Calculated properties

RbS2Tm [R-3m, No. 166], at T = 300 K by r²SCAN+rVV10 → frequency below which heat is carried in 100 nm grains (50%) 66 cm-1, frequency below which heat is carried in 100 nm grains (90%) 120 cm-1
MoNd2O10Se2 [P-1, No. 2], at T = 600 K by r2SCAN → frequency below which heat is carried in 100 nm grains (50%) 51 cm-1, frequency below which heat is carried in 100 nm grains (90%) 221 cm-1
AsCaP [Pm, No. 6], at T = 300 K by r2SCAN → frequency below which heat is carried in 100 nm grains (50%) 82 cm-1, frequency below which heat is carried in 100 nm grains (90%) 170 cm-1
N2Sr6Te3 [I4/mmm, No. 139], at T = 600 K by r²SCAN+rVV10 → frequency below which heat is carried in 100 nm grains (50%) 64 cm-1, frequency below which heat is carried in 100 nm grains (90%) 324 cm-1
N4Sr4Zr [P-1, No. 2], at T = 600 K by r2SCAN → frequency below which heat is carried in 100 nm grains (50%) 55 cm-1, frequency below which heat is carried in 100 nm grains (90%) 190 cm-1
Ba2Cu2S5Zr [C2/m, No. 12], at T = 300 K by r2SCAN → frequency below which heat is carried in 100 nm grains (50%) 59 cm-1, frequency below which heat is carried in 100 nm grains (90%) 125 cm-1
breathing pyrochlore Cr4CuInS8, at T = 300 K by r2SCAN → frequency below which heat is carried in 100 nm grains (50%) 73 cm-1, frequency below which heat is carried in 100 nm grains (90%) 178 cm-1
AsK3Se3 [P213, No. 198], at T = 300 K by r²SCAN+rVV10 → frequency below which heat is carried in 100 nm grains (50%) 23 cm-1, frequency below which heat is carried in 100 nm grains (90%) 98 cm-1
Y3Cu3Sb4 [I-43d], at 600 K by r2SCAN → frequency below which heat is carried in 100 nm grains (50%) 54 cm-1, frequency below which heat is carried in 100 nm grains (90%) 138 cm-1
NiSnO3 [R3c], at 300 K by r²SCAN+U → frequency below which heat is carried in 100 nm grains (50%) 104 cm-1, frequency below which heat is carried in 100 nm grains (90%) 241 cm-1